According to r²SCAN, Zr2IrPt (space group Pmc21) has a resistivity times mean free path along worst axis of 19.5 ×10⁻¹⁶ Ω m².